Calculated properties

Calculations on β-Ga₂Se₃ (+1% uniaxial deformation along [010], cell otherwise fixed) with HSE06 yield a mean nearest-neighbour (NN) spacing of 2.387 Å, a shortest Ga nearest-neighbour distance of 2.338 Å and a longest Ga–X distance (X = first-shell neighbor) of 2.474 Å.
Calculations on the (101) surface of Ba5Sr4Mg [P4/mmm] (8.6 Å film) with r²SCAN yield a mean nearest-neighbour (NN) spacing of 4.104 Å, an extent of the slab's atomic coordinates along the surface normal of 8.551 Å and a shortest interatomic distance of 3.785 Å.
With r²SCAN, we obtain for TiNbN₂ [R3̄m] (with the lattice vectors of TiVN₂) a mean nearest-neighbour (NN) spacing of 2.063 Å and an average nearest-neighbor distance at the 6-coordinate Nb site of 2.136 Å.
Calculations on Hf₂SnPtSe₈ [P2/m] (+2.4% uniaxial deformation along [100], cell otherwise fixed) with r2SCAN+D3(BJ) yield a mean nearest-neighbour (NN) spacing of 2.628 Å, a shortest Se nearest-neighbour distance of 2.545 Å and a longest Se–X distance (X = first-shell neighbor) of 2.739 Å.
With r²SCAN, we obtain for TaFeNiAl [F-43m] (on the lattice of TaFeIrAl) a mean nearest-neighbour (NN) spacing of 2.640 Å and an average nearest-neighbor distance at the 8-coordinate Ni site of 2.640 Å.
Calculations on a (112̄0) slab of MgTi₃O₆ [R3̄] (10.3 Å slab) with HSE06 yield a mean nearest-neighbour (NN) spacing of 1.910 Å, an extent of the slab's atomic coordinates along the surface normal of 9.684 Å and a shortest interatomic distance of 1.710 Å.
With r2SCAN+D3(BJ), we obtain for Ca₂IrNi [R3m] (with the lattice vectors of Sr₂IrNi) a mean nearest-neighbour (NN) spacing of 2.699 Å and an average nearest-neighbor distance at the 6-coordinate Ca site of 2.998 Å.
With PBEsol, we obtain for a (110) surface slab of ordered SrMg₀.₅Zn₀.₅ (thickness t ≈ 14 Å (ordered-cell indices), Hg substitution at the outermost Zn sites) a mean nearest-neighbour (NN) spacing of 3.338 Å, a separation of the outermost nuclei along the surface normal of 11.17 Å and a distance from a substituted site to the nearest host atom in the film of 3.230 Å.
Calculations on CoAg₂Cu [P4/mmm] (with the lattice vectors of CoPt₂Cu) with r²SCAN yield a mean nearest-neighbour (NN) spacing of 2.635 Å and an average nearest-neighbor distance at the 12-coordinate Ag site of 2.669 Å.
With r²SCAN, we obtain for LiCd₂AlO₄ [I4̄2m] (with the lattice vectors of LiZn₂AlO₄) a mean nearest-neighbour (NN) spacing of 1.828 Å and an average nearest-neighbor distance at the 4-coordinate Cd site of 2.084 Å.
With r²SCAN, we obtain for a (100) slab of CsVS₂ [C2/c] (10.2 Å slab) a mean nearest-neighbour (NN) spacing of 2.545 Å, an extent of the slab's atomic coordinates along the surface normal of 9.249 Å and a shortest interatomic distance of 2.233 Å.
With PBEsol, we obtain for a (112̄0) surface slab of BaAgSi (thickness t ≈ 11 Å (ordered-cell indices), Au substitution at the outermost Ag sites) a mean nearest-neighbour (NN) spacing of 2.748 Å, a separation of the outermost nuclei along the surface normal of 8.822 Å and a distance from a substituted site to the nearest host atom in the film of 2.393 Å.
With HSE06, we obtain for monoclinic Ba₂BiTaO₆ (+1.5% uniaxial deformation along [001], cell otherwise fixed) a mean nearest-neighbour (NN) spacing of 2.178 Å, a shortest Ta nearest-neighbour distance of 1.995 Å and a longest Ta–X distance (X = first-shell neighbor) of 2.002 Å.
With r²SCAN, we obtain for a (110) slab of Ag₃Cu₇ [P4/mmm] (8.0 Å slab) a mean nearest-neighbour (NN) spacing of 2.503 Å, an extent of the slab's atomic coordinates along the surface normal of 6.184 Å and a shortest interatomic distance of 2.394 Å.
With r²SCAN, we obtain for Pd₅Bi [Cmme] (+2.25% uniaxial deformation along [100], cell otherwise fixed) a mean nearest-neighbour (NN) spacing of 2.815 Å, a shortest Pd nearest-neighbour distance of 2.793 Å and a longest Pd–X distance (X = first-shell neighbor) of 3.038 Å.
With r²SCAN, we obtain for the (010) surface of V5Cu [Cmmm] (12.0 Å film) a mean nearest-neighbour (NN) spacing of 2.464 Å, an extent of the slab's atomic coordinates along the surface normal of 9.995 Å and a shortest interatomic distance of 2.402 Å.
With r²SCAN, we obtain for a (100) slab of Ni₇Ge₂Si [I4/mmm] (5.4 Å slab) a mean nearest-neighbour (NN) spacing of 2.309 Å, an extent of the slab's atomic coordinates along the surface normal of 4.095 Å and a shortest interatomic distance of 2.255 Å.
With r²SCAN, we obtain for In₃Al₂P₄Sb [R3m] (with the lattice vectors of In₃Ga₂P₄Sb) a mean nearest-neighbour (NN) spacing of 2.481 Å and an average nearest-neighbor distance at the 4-coordinate Al site of 2.454 Å.
With r²SCAN, we obtain for Fe3Pt2Pd3 [P-4m2] (on the lattice of Fe3Pt2Ni3) a mean nearest-neighbour (NN) spacing of 2.586 Å and an average nearest-neighbor distance at the 12-coordinate Pd site of 2.608 Å.
With PBEsol, we obtain for a (100) slab of GdPt₂Ge₂ [P4/nmm] (8.5 Å slab) a mean nearest-neighbour (NN) spacing of 2.570 Å, an extent of the slab's atomic coordinates along the surface normal of 6.875 Å and a shortest interatomic distance of 2.412 Å.
Calculations on a (100) slab of IrRh₂Zn [I4/mmm] (3.8 Å slab) with r²SCAN yield a mean nearest-neighbour (NN) spacing of 2.547 Å, an extent of the slab's atomic coordinates along the surface normal of 2.621 Å and a shortest interatomic distance of 2.521 Å.
Calculations on Ag₂Te₂Se [C2/m] (sheared by +1.2% between the [100] and [010] axes) with PBEsol yield a mean nearest-neighbour (NN) spacing of 2.752 Å, a shortest Se nearest-neighbour distance of 2.774 Å and a longest Se–X distance (X = first-shell neighbor) of 2.782 Å.
With HSE06, we obtain for a (100) slab of BeCdSn₂As₄ [I4̄] (11.6 Å slab) a mean nearest-neighbour (NN) spacing of 2.417 Å, an extent of the slab's atomic coordinates along the surface normal of 11.67 Å and a shortest interatomic distance of 2.244 Å.
With PBEsol, we obtain for a (100) surface slab of RbCaSb (around 11 angstroms thick, outermost calcium swapped out for barium) a mean nearest-neighbour (NN) spacing of 3.278 Å, a separation of the outermost nuclei along the surface normal of 8.928 Å and a distance from a substituted site to the nearest host atom in the film of 3.216 Å.
With PBEsol, we obtain for a (100) slab of KMnTe₂ [I4̄m2] (10.7 Å slab) a mean nearest-neighbour (NN) spacing of 2.782 Å, an extent of the slab's atomic coordinates along the surface normal of 8.729 Å and a shortest interatomic distance of 2.455 Å.
With PBEsol, we obtain for the (001) surface of AgSn2Bi [Cmcm] (17.1 Å film) a mean nearest-neighbour (NN) spacing of 2.926 Å, an extent of the slab's atomic coordinates along the surface normal of 15.47 Å and a shortest interatomic distance of 2.817 Å.
Calculations on hexagonal LiO [P63/mmc] (+1.6% biaxial strain in the (10-10) plane, other dimensions held) with r²SCAN yield a mean nearest-neighbour (NN) spacing of 1.793 Å, a shortest Li nearest-neighbour distance of 1.959 Å and a longest Li–X distance (X = first-shell neighbor) of 2.152 Å.
With r²SCAN, we obtain for SbAlB2P4 [P3m1] (on the lattice of GaAlB2P4) a mean nearest-neighbour (NN) spacing of 2.071 Å and an average nearest-neighbor distance at the 4-coordinate Sb site of 2.519 Å.
Calculations on Ga₃BN₂P₂ [Pm] (with the lattice vectors of Ga₃BN₂As₂) with PBEsol yield a mean nearest-neighbour (NN) spacing of 1.926 Å and a mean first-shell distance at the P site of 2.600 Å.
With HSE06, we obtain for a (010) slab of RbSbF₃Br [P1̄] (6.8 Å slab) a mean nearest-neighbour (NN) spacing of 2.268 Å, an extent of the slab's atomic coordinates along the surface normal of 4.866 Å and a shortest interatomic distance of 1.922 Å.
With r²SCAN, we obtain for Al₂Tl₂SSe₃ [P3m1] ((0001) plane strained biaxially by -3%, remaining dimensions unchanged) a mean nearest-neighbour (NN) spacing of 2.674 Å, a shortest Se nearest-neighbour distance of 2.520 Å and a longest Se–X distance (X = first-shell neighbor) of 2.531 Å.
With HSE06, we obtain for ordered Cs₁.₅Rb₀.₅Se [P4̄m2] (with the lattice vectors of Cs₃RbS₂) a mean nearest-neighbour (NN) spacing of 3.489 Å and an average nearest-neighbor distance at the 8-coordinate Se site of 3.499 Å.